Simulation summary

| Crystal | Symmetry | Functional | Result |
|---|---|---|---|
| monoclinic KFe(CO3)(PO4) | No. 4 | r²SCAN+U | distance to the next valence band of its spin 0.04 eV |
| orthorhombic Hg2CdTe3 | No. 44 | r²SCAN+rVV10 | volume 34.7 Å³ per atom |